DFT results

amorphous Ti45Hf31W15Ta9 oxide by r²SCAN+rVV10 (remark: a learned potential made the glass) => dielectric constant (electronic part) 4.80, static dielectric constant ε0 24.7
C13H15NO (P-1) by HSE06 => calculated smallest direct band-gap energy Eg,dir 4.58 eV, calculated electronic band gap Eg with SOC included 4.52 eV